1. Ga3PSb2 in I-4m2, tetragonal: PET-MAD-S 1.6 (machine-learned potential) volume of the unit cell 309.7 Å³, number of formula units Z 2, volume per atom 25.81 Å³
2. MnAu2 in I4/mmm, tetragonal: PBEsol volume of the unit cell 96.44 Å³, number of atoms in the cell 6
3. SrMgPt6O8 in Pm-3, cubic: LDA volume of the unit cell 186.5 Å³, number of formula units Z 1, volume per atom 11.65 Å³
4. α-ZrSi: optPBE-vdW volume of the unit cell 143.7 Å³, number of formula units Z 4
5. NaLiBa6N2 in P-6m2: PET-OMAD-S (machine-learned potential) volume of the unit cell 397.5 Å³, number of atoms in the cell 10, volume per atom 39.75 Å³
6. Sr2Fe2Zn5F18 in P-1, triclinic: PBE+U volume of the unit cell 358.6 Å³, number of atoms in the cell 27, volume per atom 13.28 Å³
7. Sn4Ge3C in P-43m, cubic: GFN1-xTB (tight binding) volume of the unit cell 192.3 Å³, number of formula units Z 1
8. In5Ga2N3As4 in R3m, rhombohedral: r2SCAN volume of the unit cell (hexagonal axes, 42 atoms) 886.4 Å³